DFT results

Crystal, Space group, System, Method, Remark, Result
SnTe2, No. 164, -, r2SCAN+rVV10, -, elastic stiffness constant C11 73.8 GPa; elastic stiffness constant C12 28.0 GPa; elastic stiffness constant C13 19.5 GPa; elastic stiffness constant C33 17.1 GPa; elastic stiffness constant C44 6.9 GPa; elastic stiffness constant C14 -3.0 GPa
HfCo2Si2, No. 139, -, r2SCAN, -, Hf-5d N(EF) per eV per Hf atom 0.59; Co-3d N(EF) per eV per Co atom 0.52; Si-3p N(EF) per eV per Si atom 0.12
tetragonal BiOBr, P4/nmm, -, r2SCAN+D4, without LO-TO splitting, highest Γ-point phonon frequency 474 1/cm
PrLuSe3, Cmcm, -, r2SCAN+rVV10, -, E_form -2.18 eV per atom
Ni5SnSb, No. 123, -, r2SCAN, -, nearest-neighbour bond length d(Ni–Sb) 2.53 angstrom; first-neighbor distance r(Ni–Ni) 2.59 angstrom; nearest-neighbour bond length d(Ni–Sn) 2.59 angstrom
CaCrO(PO4), No. 15, temp. 300 K, r2SCAN+U, -, phonon frequency below which 50% of the heat is carried for a grain size of 100 nm 137 1/cm; phonon frequency below which 90% of the heat is carried for a grain size of 100 nm 528 1/cm
D022 NbAl3(101) surface, -, "outermost layer half a plane of Al, subsurface Al and Nb", r2SCAN, -, WF 4.44 eV
ScIrSb, No. 216, -, r2SCAN, -, Fermi-level density of states g(EF) in the presence of SOC 0.84 per eV per atom